First-principles data

Q: What does r2SCAN give for tetragonal Zr2Co2Au (space group P4/mbm)?
A: The a-axis lattice constant is 7.002 angstrom, the lattice parameter c is 3.255 angstrom, the mass per unit volume is 10.35 g/cm^3, the mean nearest-neighbour distance is 2.604 angstrom and the minimum distance between any two atoms is 2.569 angstrom.